Simulation summary

BSCCO-2212 (Sr2CaBi2Cu2O8) (Ccc2, orthorhombic) by r2SCAN+U+rVV10 => average atomic basin volume of strontium from Bader analysis 16.5 Å^3, average atomic basin volume of calcium from Bader analysis 10.9 Å^3, average atomic basin volume of bismuth from Bader analysis 24.9 Å^3, average atomic basin volume of copper from Bader analysis 9.9 Å^3, average atomic basin volume of oxygen from Bader analysis 14.1 Å^3
BaCu2F8 (C2) by DFT (r2SCAN) => average atomic basin volume of barium from Bader analysis 24.8 Å^3, average atomic basin volume of copper from Bader analysis 8.5 Å^3, average atomic basin volume of fluorine from Bader analysis 15.0 Å^3
AuGaO2 (R-3m) by DFT (r2SCAN) => average atomic basin volume of gold from Bader analysis 18.9 Å^3, average atomic basin volume of gallium from Bader analysis 7.1 Å^3, average atomic basin volume of oxygen from Bader analysis 11.1 Å^3
La2Pd6As (R-3m) by DFT (r2SCAN) => average atomic basin volume of lanthanum from Bader analysis 20.4 Å^3, average atomic basin volume of palladium from Bader analysis 18.9 Å^3, average atomic basin volume of arsenic from Bader analysis 17.6 Å^3
Ba3NpF10 (Cmcm, orthorhombic) by r2SCAN+U => average atomic basin volume of barium from Bader analysis 23.8 Å^3, average atomic basin volume of neptunium from Bader analysis 15.1 Å^3, average atomic basin volume of fluorine from Bader analysis 14.7 Å^3
K3NaMn2Cl9 (P-3m1, trigonal) by r2SCAN+U+rVV10 => average atomic basin volume of potassium from Bader analysis 22.9 Å^3, average atomic basin volume of sodium from Bader analysis 8.0 Å^3, average atomic basin volume of manganese from Bader analysis 10.0 Å^3, average atomic basin volume of chlorine from Bader analysis 30.9 Å^3
Ti4TaRh3 (P4/mmm) by DFT (r2SCAN) => average atomic basin volume of titanium from Bader analysis 10.1 Å^3, average atomic basin volume of tantalum from Bader analysis 21.7 Å^3, average atomic basin volume of rhodium from Bader analysis 20.3 Å^3
MgPd5Si2 (Immm) by DFT (r2SCAN) => average atomic basin volume of magnesium from Bader analysis 7.0 Å^3, average atomic basin volume of palladium from Bader analysis 19.4 Å^3, average atomic basin volume of silicon from Bader analysis 10.9 Å^3
Mn2Al5Ge5 (Cmcm, orthorhombic) by DFT (r2SCAN) => average atomic basin volume of manganese from Bader analysis 12.6 Å^3, average atomic basin volume of aluminum from Bader analysis 9.4 Å^3, average atomic basin volume of germanium from Bader analysis 24.9 Å^3
CeRhIn (P-62m, hexagonal) by DFT (r2SCAN) => average atomic basin volume of cerium from Bader analysis 21.0 Å^3, average atomic basin volume of rhodium from Bader analysis 24.0 Å^3, average atomic basin volume of indium from Bader analysis 21.9 Å^3
Ba2PdAl7 (P-4m2, tetragonal) by DFT (r2SCAN) => average atomic basin volume of barium from Bader analysis 26.4 Å^3, average atomic basin volume of palladium from Bader analysis 28.4 Å^3, average atomic basin volume of aluminum from Bader analysis 21.3 Å^3
RaGeTeO6 (P-6c2, hexagonal) by DFT (r2SCAN) => average atomic basin volume of radium from Bader analysis 30.1 Å^3, average atomic basin volume of germanium from Bader analysis 6.2 Å^3, average atomic basin volume of tellurium from Bader analysis 8.7 Å^3, average atomic basin volume of oxygen from Bader analysis 15.2 Å^3